1. MgAl3 [Pm-3m]: r²SCAN volume 17.3 Å³ per atom
2. BiHB$_{2}$O$_{5}$ [P1]: r²SCAN volume 9.5 Å³ per atom